First-principles data

Li3Sc3SnGe2 (space group P-62m) by r²SCAN => zz component of the Li electric-field-gradient tensor in its principal axis system -0.02 ×10²¹ V/m², zz component of the Sc electric-field-gradient tensor in its principal axis system 3.01 ×10²¹ V/m², quadrupole asymmetry parameter for scandium 0.49, absolute value of eQV_zz/h at the scandium nucleus 16.0 MHz, highest nuclear quadrupole resonance frequency of scandium 3.35 MHz, zz component of the Sn electric-field-gradient tensor in its principal axis system -11.1 ×10²¹ V/m²
PdTe2Se4I2 (space group P-1) by r2SCAN+rVV10 => zz component of the Te electric-field-gradient tensor in its principal axis system -60.3 ×10²¹ V/m², quadrupole asymmetry parameter for tellurium 0.33, zz component of the I electric-field-gradient tensor in its principal axis system 50.3 ×10²¹ V/m², quadrupole asymmetry parameter for iodine 0.08, absolute value of eQV_zz/h at the iodine nucleus 837 MHz, highest nuclear quadrupole resonance frequency of iodine 251 MHz
BaPd4In2Sn (space group R-3m) by r²SCAN => zz component of the Ba electric-field-gradient tensor in its principal axis system -8.02 ×10²¹ V/m², quadrupole asymmetry parameter for barium 0.00, absolute value of eQV_zz/h at the barium nucleus 45.8 MHz, highest nuclear quadrupole resonance frequency of barium 22.9 MHz, zz component of the In electric-field-gradient tensor in its principal axis system 10.0 ×10²¹ V/m², quadrupole asymmetry parameter for indium 0.00
Ti3GeO (space group Cmcm) by r²SCAN => zz component of the Ge electric-field-gradient tensor in its principal axis system -3.77 ×10²¹ V/m², quadrupole asymmetry parameter for germanium 0.77, absolute value of eQV_zz/h at the germanium nucleus 17.9 MHz, highest nuclear quadrupole resonance frequency of germanium 2.83 MHz, zz component of the O electric-field-gradient tensor in its principal axis system 2.49 ×10²¹ V/m², quadrupole asymmetry parameter for oxygen 0.35
ordered In0.5Al0.5N (space group Pna21) by r²SCAN => zz component of the In electric-field-gradient tensor in its principal axis system 2.87 ×10²¹ V/m², quadrupole asymmetry parameter for indium 0.40, absolute value of eQV_zz/h at the indium nucleus 53.6 MHz, highest nuclear quadrupole resonance frequency of indium 8.82 MHz, zz component of the Al electric-field-gradient tensor in its principal axis system 0.34 ×10²¹ V/m², quadrupole asymmetry parameter for aluminum 0.51
Sr4MnFe3O12 (space group Im-3m) by r2SCAN+U => zz component of the Sr electric-field-gradient tensor in its principal axis system -0.35 ×10²¹ V/m², quadrupole asymmetry parameter for strontium 0.00, absolute value of eQV_zz/h at the strontium nucleus 2.59 MHz, highest nuclear quadrupole resonance frequency of strontium 0.432 MHz, zz component of the Mn electric-field-gradient tensor in its principal axis system 0.00 ×10²¹ V/m², zz component of the Fe electric-field-gradient tensor in its principal axis system -0.80 ×10²¹ V/m²
CrFeAlB2 (space group Amm2) by r²SCAN => zz component of the Al electric-field-gradient tensor in its principal axis system -0.99 ×10²¹ V/m², quadrupole asymmetry parameter for aluminum 0.49, absolute value of eQV_zz/h at the aluminum nucleus 3.49 MHz, highest nuclear quadrupole resonance frequency of aluminum 1.00 MHz
SrLa2Co3O9 (space group P-1) by r2SCAN+U => zz component of the Sr electric-field-gradient tensor in its principal axis system 2.68 ×10²¹ V/m², quadrupole asymmetry parameter for strontium 0.10, absolute value of eQV_zz/h at the strontium nucleus 19.8 MHz, highest nuclear quadrupole resonance frequency of strontium 3.29 MHz, zz component of the La electric-field-gradient tensor in its principal axis system 1.31 ×10²¹ V/m², quadrupole asymmetry parameter for lanthanum 0.33
C15H15ClF3NO3S (space group P-1) by r2SCAN+rVV10 => zz component of the N electric-field-gradient tensor in its principal axis system -6.97 ×10²¹ V/m², quadrupole asymmetry parameter for nitrogen 0.41, absolute value of eQV_zz/h at the nitrogen nucleus 3.44 MHz, highest nuclear quadrupole resonance frequency of nitrogen 2.93 MHz, zz component of the S electric-field-gradient tensor in its principal axis system 16.6 ×10²¹ V/m², quadrupole asymmetry parameter for sulfur 0.58
sodium tetrahydroxyborate (NaB(OH)4) (space group P212121) by r²SCAN => zz component of the Na electric-field-gradient tensor in its principal axis system 1.22 ×10²¹ V/m², quadrupole asymmetry parameter for sodium 0.45, absolute value of eQV_zz/h at the sodium nucleus 3.07 MHz, highest nuclear quadrupole resonance frequency of sodium 1.58 MHz, zz component of the B electric-field-gradient tensor in its principal axis system -0.182 ×10²¹ V/m², quadrupole asymmetry parameter for boron 0.93
potassium tetrafluoropalladate(II) (K2PdF4) (space group C2/m) by r²SCAN => zz component of the K electric-field-gradient tensor in its principal axis system -0.63 ×10²¹ V/m², quadrupole asymmetry parameter for potassium 0.87, absolute value of eQV_zz/h at the potassium nucleus 0.915 MHz, highest nuclear quadrupole resonance frequency of potassium 0.512 MHz, zz component of the F electric-field-gradient tensor in its principal axis system 14.5 ×10²¹ V/m², quadrupole asymmetry parameter for fluorine 0.06
Na2Cr2USe6 (space group C2/m) by r²SCAN => zz component of the Na electric-field-gradient tensor in its principal axis system -0.44 ×10²¹ V/m², quadrupole asymmetry parameter for sodium 0.28, absolute value of eQV_zz/h at the sodium nucleus 1.12 MHz, highest nuclear quadrupole resonance frequency of sodium 0.567 MHz, zz component of the Cr electric-field-gradient tensor in its principal axis system -0.66 ×10²¹ V/m², quadrupole asymmetry parameter for chromium 0.08